Calculated properties

Formula; Space group; Method; Result
MgSiSe3; C2/c; r2SCAN meta-GGA; "unit cell volume 946.6 Å³; number of atoms in the cell 40"
zincblende germanium carbide; F4̄3m; r2SCAN meta-GGA; "cell volume V (Z = 4) 95.28 Å³; volume per atom 11.91 Å³"
CsNaCl₂; Fm3̄m; r2SCAN+rVV10; "unit-cell volume 464.5 Å³; number of formula units Z 4; volume per atom 29.03 Å³"
Ta2Ti2GeSi; P4mm; AM05; "unit cell volume 92.89 Å³; number of formula units Z 1"
LiSr₂AgP₂; Amm2; GGA-PBEsol; "cell volume V (Z = 8) 1059 Å³; volume per atom 22.06 Å³"
CoPuBr6; C2/m; r2SCAN+U+rVV10; "unit-cell volume (16 atoms) 502.4 Å³; volume per atom 31.40 Å³"
rock-salt HfN; Fm-3m; GGA-PBEsol; unit-cell volume (8 atoms) 91.53 Å³
HgZnTe₂; R3̄m; GGA-PBEsol; volume of the unit cell (hexagonal axes, 12 atoms) 297.8 Å³
Ni₁₆GeSi₁₅O₄₈; P1; r2SCAN+U; "unit cell volume 863.2 Å³; number of atoms in the cell 80"
RuCu₃; Fm3̄m; GGA-PBE; "volume of the unit cell 203.2 Å³; number of atoms in the cell 16"
titanium(IV) oxide; Pnma; Buckingham (force field); "conventional cell volume 205.2 Å³; number of formula units Z 4; volume per atom 17.10 Å³"
dimagnesium silicide; Fm3̄m; LAK; "volume of the unit cell 251.8 Å³; number of formula units Z 4"
PdRuSi; Amm2; GGA-PBEsol; "volume of the conventional unit cell 246.0 Å³; number of formula units Z 6"
CdThTeO₆; P3̄1c; r2SCAN meta-GGA; "unit cell volume 254.0 Å³; number of atoms in the cell 18"
NbTiN₂; Pmc2₁; SevenNet-0 (machine-learned potential); "unit-cell volume 84.08 Å³; number of atoms in the cell 8"
P₂Te₃; C2/m; vdW-DF2; unit-cell volume (Z = 2) 307.3 Å³
wurtzite AlN; P63mc; DFT-LDA; "volume of the conventional unit cell (4 atoms) 41.02 Å³; volume per atom 10.26 Å³"
HfZrIr₂Co₂In₂; P4̄m2; MACE-MPA-0 (machine-learned potential); "cell volume V 131.8 Å³; number of atoms in the cell 8; volume per atom 16.47 Å³"
TaIrCuGa; F-43m; r2SCAN meta-GGA; "unit cell volume 233.1 Å³; number of formula units Z 4"
NaLuTi₂O₆; Amm2; MACE-MPA-0 (machine-learned potential); volume of the unit cell (20 atoms) 238.3 Å³
Nb2W2Se7Te; Cm; DFT-LDA; "volume of the conventional unit cell 501.0 Å³; number of atoms in the cell 24"
ilmenite lithium metaniobate; -; GGA-PBE; "volume of the conventional unit cell (hexagonal axes) 343.3 Å³; number of atoms in the cell 30"
thallium bismuth disulfide; R3̄m; GGA-PBEsol; unit-cell volume (hexagonal axes, Z = 3) 313.6 Å³
Ca₃PbSe₄; Pmmm; HSE06 hybrid DFT; volume of the unit cell (Z = 1) 217.4 Å³